At the DFT-HSE06 level, triclinic Ga₂Sb₂Te₅Se in #1 shows a formation energy from the elements of -0.25 eV per atom.
At the r2SCAN+U level, orthorhombic MnSeO₄ in #31 shows a C11 of 124 GPa, a C12 of 49.8 GPa, a C13 of 52.1 GPa, a C22 of 101 GPa, a C23 of 40.1 GPa and a C33 of 113 GPa.
At the DFT-r2SCAN level, D022 NbAl₃(101) (top layer Al, then Nb) shows a vacuum work function of 4.36 eV.
At the DFT (LDA) level, trigonal Ba₃CaHf₂Se₈ in #164 shows an orientationally averaged effective hole mass (harmonic average) of 0.750 m_0.
According to PET-MAD-S 1.6 (machine-learned potential), orthorhombic MgBeC₄ in #65 has a volume of 11.5 Å3/atom.
At the r2SCAN + SOC level, YCo4Ge2 in P42/mnm shows a m_orb(Co) for M ∥ c of 0.086 μB and an orbital magnetic moment of cobalt with spins along the a axis of 0.066 μB.
According to DFT-r2SCAN, orthorhombic Y₂PbSnGe₂ in #59 has a mass density of 7.23 g/cm^3, a cohesive energy of the solid of 4.28 eV per atom and a DOS at EF of 0.452 per eV per atom.
At the DFT-PBEsol level, monoclinic K₂PbBr₄ in #12 shows an orientationally averaged effective hole mass (harmonic average) of 0.994 m_0.